{"formula": "Pt2AuCu2", "sg": "C2/m", "xc": "rev-vdW-DF2", "conventional cell volume [Å³]": 146.5, "number of formula units Z": 2}
{"formula": "intermetallic Mg₆RhAg", "sg": "I4/mmm", "xc": "HISS+SOC", "cell volume V [Å³]": 309.6, "number of formula units Z": 2, "volume per atom [Å³]": 19.35}